r²SCAN run on Fe3PdAs8 in P2/m finished: first-neighbor distance r(Fe–As) = 2.32 angstrom, first-neighbor distance r(Pd–As) = 2.51 angstrom
r²SCAN run on IrPdAs in P4/nmm, recoil-free γ-ray resonance absorption by iridium-193 finished: δ_IS (Ir, rel. to Ir metal) = -1.17 mm/s
r2SCAN+U run on Li3Fe2HP4O14 in P-1 finished: energy above hull (E_hull) = 37 meV atom⁻¹, ρ = 2.93 g/cm^3
GGA-PBEsol run on MgPb2SnTe4 in P2/m, neutral Mg_i, 32 atoms per supercell finished: calculated energy gap between occupied and unoccupied states = 0.000 eV
r2SCAN+rVV10 with HSE06 band edges run on ordered Mg0.5Cd0.5Te in I-42d, Li_Mg (remark: further charges may be stable) finished: E(-1/0) - E_VBM = 0.42 eV, E_CBM - E(-1/0) = 2.03 eV
r²SCAN run on CrNi6Rh in P-6m2 finished: DOS at the Fermi level = 1.05 per eV per atom
r²SCAN run on Ti2CoPt2CuAl2 in P-4m2 (remark: not the ground state) finished: electronic density of states near the Fermi level (within about 0.2 eV) = 0.273 states/eV per atom, spin polarization ratio near the Fermi energy = 9.92 %, maximum spin magnetic moment on a single atom = 1.713 μB
r2SCAN+rVV10 run on ZrSnS4 in P2/c finished: ρ = 4.02 g/cm^3, E_coh = 4.72 eV per atom
HSE run on CuAu-I-type GaSb0.5As0.5 finished: mean atomic volume = 25.9 Å^3/atom
r²SCAN run on CaZnGe in P63/mmc finished: imaginary dielectric function ε_2 (interband only) at 0.5 eV = 1.9, imaginary dielectric function ε_2 (interband only) at 0.75 eV = 0.05, imaginary dielectric function ε_2 (interband only) at 1 eV = 0.06, imaginary dielectric function ε_2 (interband only) at 1.25 eV = 12, imaginary dielectric function ε_2 (interband only) at 1.5 eV = 31, imaginary dielectric function ε_2 (interband only) at 2 eV = 27
r2SCAN with spin–orbit coupling run on ordered BaTe0.5Se2.5 in Cm (remark: The undoped crystal's own electrons and holes change the coefficient by 10 μV/K or more up to 10¹⁸ per cm³ at 600 K and up to 10¹⁹ at 900 K, and the second set's often at heavier doping and lower temperature too. Those values, of which some even have their sign reversed, hang on the gap, and on giving electrons and holes the same relaxation time. r2SCAN usually makes a gap too narrow. HSE06 gives these bands a gap of 0.99 eV) finished: zero-doping Seebeck coefficient at 600 K in the third most conductive principal direction = -86 μV K⁻¹, zero-doping Seebeck coefficient at 900 K in the third most conductive principal direction = -31 μV K⁻¹
HSE run on Ba3VO5 in I4/mcm finished: calculated smallest valence-to-conduction band separation at the same k-point = 2.54 eV
r2SCAN shifted to the HSE06 gap with spin–orbit coupling run on Li3YI6 in C2 finished: static index of refraction (electronic only) = 2.03, optical permittivity ε_opt = 4.13, refractive index at 589 nm = 2.11, double refraction at long wavelengths = 0.016, birefringence at a wavelength of 589 nm = 0.020, Abbe number = 19
r²SCAN run on TiGeSi in C2/c, at 600 K finished: cubic anharmonicity of the forces at classical thermal amplitudes as a percentage of the harmonic term = 21, 4ph percentage of the scattering rate of heat-carrying modes = 11, off-diagonal contribution to lattice thermal conductivity in percent = 3
r2SCAN+rVV10 run on K3TaTe2S2 in Fmm2 finished: average electron effective mass = 1.10 mₑ
r2SCAN+U run on double perovskite Ba2CoMoO6(100) surface, terminated by a half-occupied layer of Ba, with O beneath finished: vertical relaxation of surface barium (negative towards the centre of the slab) = -0.25 angstrom
GGA-PBEsol run on Sc6Si2C(111) surface in Fm-3m, thickness t = 5.0 Å finished: electronic density of states near the Fermi level (within about 0.2 eV) = 1.340 states/eV per atom
r²SCAN run on La2SiO4Te in Pbcm finished: m_e*[100] = 4.7 mₑ, m_e*[010] = 5.1 mₑ, conduction-band effective mass along c = 5.3 mₑ
r2SCAN+rVV10 run on Y4IrTe2S in P2/m finished: DOS at the Fermi level (SOC included) = 0.50 per eV per atom
r²SCAN run on TaWB2(21-1) surface in C2/m (remark: on (21−1), next to Ta, at a higher saddle than the lowest, with the bond at 1.23 Å) finished: transition-state (TS) energy for N2 splitting at the r2SCAN level = 0.49 eV
r2SCAN+rVV10 run on Au(001) on a CaWO4(001) substrate (remark: this method failed a lab check: a work of adhesion's change between two substrates) finished: interface separation energy = 0.47 J m⁻², work of adhesion W_ad (at most 2γ_metal) = 0.47 J m⁻², contact angle (CA) = 131 degrees
r2SCAN+rVV10 with HSE06 band edges run on orthorhombic ScGe(001) on brownmillerite-type Ca2Al2O5(110) (remark: this method failed a lab check: a barrier's change between two metals on one substrate) finished: electron barrier height = 1.98 eV, hole barrier height = 3.31 eV
HSE run on Ho(OH)2Cl in P2_1/m (remark: 4f levels left out) finished: calculated bandgap = 6.23 eV
r2SCAN+rVV10 shifted to the HSE06 gap run on CsCdIBr2 in P2_1/m finished: refractive index along the b axis at 589 nm = 1.87, refractive index at 589 nm approximately along c* = 1.90, 589 nm refractive index along an indicatrix axis inclined at 4° to a = 1.96